Ni4Cd3Al (I4/mmm) by r2SCAN+rVV10 => unit-cell volume (Z = 2) 220.7 Å³
MgHgZnSe3 (No. 25) by GGA-PBEsol => unit-cell volume (Z = 2) 307.9 Å³
FrKMnF5 (Pmmm) by GGA-PBEsol => unit-cell volume 156.3 Å³, number of atoms in the cell 8
ordered Zr0.75Ti0.25O2 (No. 215) by GGA-PBE => unit-cell volume 133.5 Å³, number of atoms in the cell 12
Y2BO3N (No. 156) by r²SCAN => unit-cell volume (Z = 1) 98.00 Å³, volume per atom 14.00 Å³
Ti2Pt2AlSb (No. 122) by MS0 => unit-cell volume (Z = 4) 446.8 Å³
In5AlN4As2 (P3m1) by GGA-PBEsol => unit-cell volume (12 atoms) 217.4 Å³, volume per atom 18.12 Å³
Fe5V3O12 (No. 4) by r2SCAN+U => unit-cell volume (Z = 2) 426.8 Å³
ordered Mg0.25Cd0.75S (No. 160) by GGA-PBEsol => unit-cell volume (hexagonal axes) 579.8 Å³, number of atoms in the cell 24, volume per atom 24.16 Å³
La3Nb4C5 (No. 71) by r²SCAN => unit-cell volume 431.3 Å³, number of formula units Z 2
ZnTi2MoO8 (No. 13) by r2SCANh => unit-cell volume 251.3 Å³, number of formula units Z 2
Ta4SiC2P (No. 187) by r²SCAN => unit-cell volume 109.2 Å³, number of atoms in the cell 8
Rb3CaNp2O9 (P3m1) by r2SCAN+U => unit-cell volume (15 atoms) 241.6 Å³
Ge3TiO8 (No. 47) by r²SCAN => unit-cell volume 115.3 Å³, number of formula units Z 1
BaGa (No. 194) by PET-MAD-S 1.6 (machine-learned potential) => unit-cell volume 143.0 Å³, number of formula units Z 2
titanium(II) oxide (TiO) (No. 189) by r²SCAN => unit-cell volume (6 atoms) 61.54 Å³